| Crystal | Symmetry | Method | Result |
|---|---|---|---|
| PbTiO2Te | P4/mmm | PET-MAD-S 1.6 (machine-learned potential) | unit cell volume 92.73 Å³; number of formula units Z 1 |
| Fr2TlAlF6 | Fm-3m | HSE06 | volume of the unit cell (40 atoms) 784.9 Å³ |
| Nb3Se2 | I4/mmm | rev-vdW-DF2 | unit cell volume (10 atoms) 193.4 Å³ |
| BaCaAg2Zn2 | P-3m1 | r2SCAN | unit cell volume 153.0 Å³; number of atoms in the cell 6 |
| GeSSe | P3m1 | PET-MAD-S 1.6+D3(BJ) (machine-learned potential) | cell volume 63.59 Å³; number of atoms in the cell 3 |
| Fe6ZnGe | P4/mmm | r2SCAN | conventional cell volume (Z = 1) 96.17 Å³ |
| V7Pd9 | I4/mmm | HSE06 | cell volume V 443.6 Å³; number of atoms in the cell 32 |
| BaSrIn | F-43m | rev-vdW-DF2 | cell volume 559.6 Å³; number of atoms in the cell 12 |